Simulation summary

[r²SCAN+rVV10] C17H17NO2S (P-1): electric field gradient Vzz at N = -8.43 ×10²¹ V/m², (Vxx − Vyy)/Vzz at the N site = 0.16, magnitude of the N quadrupole coupling constant = 4.17 MHz, highest N NQR frequency = 3.29 MHz, electric field gradient Vzz at S = 6.33 ×10²¹ V/m², (Vxx − Vyy)/Vzz at the S site = 0.17
[r²SCAN+rVV10] AgI-IV: electric field gradient Vzz at Ag = -2.04 ×10²¹ V/m², (Vxx − Vyy)/Vzz at the Ag site = 0.00, electric field gradient Vzz at I = 16.6 ×10²¹ V/m², (Vxx − Vyy)/Vzz at the I site = 0.00, magnitude of the I quadrupole coupling constant = 277 MHz, highest I NQR frequency = 83.0 MHz
[DFT (r2SCAN)] Pd2TiSi (Cmcm): electric field gradient Vzz at Pd = 3.89 ×10²¹ V/m², (Vxx − Vyy)/Vzz at the Pd site = 0.74, magnitude of the Pd quadrupole coupling constant = 62.1 MHz, highest Pd NQR frequency = 17.2 MHz, electric field gradient Vzz at Ti = 2.40 ×10²¹ V/m², (Vxx − Vyy)/Vzz at the Ti site = 0.02
[DFT (r2SCAN)] YbGa4Ge2 (I4cm): electric field gradient Vzz at Ge = -14.1 ×10²¹ V/m², (Vxx − Vyy)/Vzz at the Ge site = 0.05, magnitude of the Ge quadrupole coupling constant = 66.9 MHz, highest Ge NQR frequency = 11.1 MHz
[DFT (r2SCAN)] Li2IrPtCd2In2 (P-4m2): electric field gradient Vzz at Cd = -2.30 ×10²¹ V/m², (Vxx − Vyy)/Vzz at the Cd site = 0.92, electric field gradient Vzz at In = -4.64 ×10²¹ V/m², (Vxx − Vyy)/Vzz at the In site = 0.89, magnitude of the In quadrupole coupling constant = 86.6 MHz, highest In NQR frequency = 13.5 MHz
[DFT (r2SCAN)] La3Zn2Ga3 (Cmcm): electric field gradient Vzz at Zn = 2.54 ×10²¹ V/m², (Vxx − Vyy)/Vzz at the Zn site = 0.12, magnitude of the Zn quadrupole coupling constant = 7.50 MHz, highest Zn NQR frequency = 2.24 MHz
[DFT (r2SCAN)] Ta4Ru2N (Fd-3m): electric field gradient Vzz at Ru = 3.49 ×10²¹ V/m², (Vxx − Vyy)/Vzz at the Ru site = 0.00, magnitude of the Ru quadrupole coupling constant = 38.8 MHz, highest Ru NQR frequency = 11.6 MHz, electric field gradient Vzz at N = 0.39 ×10²¹ V/m², (Vxx − Vyy)/Vzz at the N site = 0.00
[DFT (r2SCAN)] MgCrN2 (P6_3/mmc): electric field gradient Vzz at Mg = -0.36 ×10²¹ V/m², (Vxx − Vyy)/Vzz at the Mg site = 0.02, magnitude of the Mg quadrupole coupling constant = 1.71 MHz, highest Mg NQR frequency = 0.514 MHz, electric field gradient Vzz at Cr = -4.45 ×10²¹ V/m², (Vxx − Vyy)/Vzz at the Cr site = 0.74